DFT results

Crystal  Space group  Case  Theory  Remark  Result  experiment
triclinic Li2CaThCl8  P-1, triclinic  -  r2SCAN+rVV10  -  mean atoms-in-molecules (AIM) basin volume for Li 3.6 Å³; mean atoms-in-molecules (AIM) basin volume for Ca 13.3 Å³; mean atoms-in-molecules (AIM) basin volume for Th 20.2 Å³; mean atoms-in-molecules (AIM) basin volume for Cl 35.1 Å³  -
monoclinic AgSb2O6  C2/m, monoclinic  -  HSE06  -  calculated lowest direct bandgap 1.96 eV  -
orthorhombic MgRhIrS4  Imma, orthorhombic  temperature: 300  HSE06  -  lattice thermal conductivity (LTC) along the highest-LTC direction, HSE06-BTE, 300 K 34.34 W m-1 K-1; direction-averaged LTC in the isotopically pure limit at 300 K (phonon BTE at the HSE06 level) 30.85 W m-1 K-1; four-phonon scattering fraction for heat-carrying phonons at 300 K (BTE, HSE06) 3.0 %; mean free path above which phonons carry half of the heat at 300 K (Boltzmann transport, HSE06) 260.3 nm; 300 K lattice thermal conductivity (LTC) along a from the Peierls–Boltzmann equation using HSE06 34.34 W m-1 K-1; lattice thermal conductivity along the b axis at 300 K from the Boltzmann transport equation with HSE06 28.14 W m-1 K-1  -
Pn-3m Cu2O(110) on P42/mnm GeO2(100)  -  -  r2SCAN+rVV10 with HSE06 band edges  -  ΔEv (Cu2O relative to GeO2) 3.32 eV; ΔEc (Cu2O relative to GeO2) 1.52 eV  -
rhombohedral Zn6S5Te  R3, rhombohedral  -  PET-OMat-S (machine-learned potential)  -  volume 21.6 Å³ per atom  -
tetragonal YPt2Au  I4/mmm, tetragonal  -  r2SCAN  -  C11 212 GPa; C12 123 GPa; C13 133 GPa; C33 229 GPa; C44 76.2 GPa; C66 83.6 GPa  -
BaAg2MnS4  I222  -  r2SCAN  -  volumetric mass density 4.86 g/cm3  -
tetragonal LaTiTaGe2  I-4m2, tetragonal  -  r2SCAN  -  worst-axis ρ0λ 22.2 ×10⁻¹⁶ Ω m²  -
trigonal YCrSeO6  P-31c, trigonal  at 300 K  r2SCAN+U  -  cubic anharmonic force as a percentage of the harmonic force at classical thermal displacements 12; 4ph percentage of the scattering rate of heat-carrying modes 4; percentage contribution of tunneling to thermal conductivity 3  -
hexagonal ScCuAgAl3  P63/mmc, hexagonal  -  WC  -  DOS within ~0.4 eV of EF 0.321 states/eV per atom  -
YMg2Co  P-1  -  r2SCAN  -  C45 -4.3 GPa; C46 -0.4 GPa; C56 -2.6 GPa  -
CaAg2Au8  C2/m  -  r2SCAN  -  average interband contribution to Im(ε) in the 800–2500 nm range 47  -
cubic Co4P6N12O  I-43m, cubic  -  PBEsol+DMFT  not the ground state  largest screened d-shell local moment in the paramagnetic phase 2.837 μB; largest instantaneous d-electron local moment 2.868 μB  -
monoclinic barium metaphosphate (BaP2O6)  P21/c, monoclinic  -  r2SCAN  -  G-modulus 25.8 GPa; elastic modulus 67.5 GPa; Poisson ratio (ν) 0.31; volumetric mass density 3.88 g/cm3; bulk modulus (K) 57.2 GPa; universal anisotropy factor AU 0.81  BaP2O6 (amorphous): density = 3.66 g/cm³ (melt-quenched glass)
monoclinic Hf3O3N2  Cm, monoclinic  O vacancy defect, site 2a at 0.81 0 0.32  DD-RSH-CAM  further charges may be stable  (2+/+) charge transition level above the VBM 2.72 eV; (2+/+) charge transition level below the CBM 2.51 eV; (+/0) charge transition level above the VBM 3.45 eV; (+/0) charge transition level below the CBM 1.78 eV  -
orthorhombic Ag2SnSSe2  Cmc21, orthorhombic  -  PBEsol  -  calculated bandgap energy 0.00 eV  -